DFT results

L21 Ni₂MnIn was studied in RPBE (remark: on (110)), where its PZC (RPBE) equals -0.48 V and its areal double-layer capacitance C_dl from DFT-RPBE equals 18.3 μF/cm².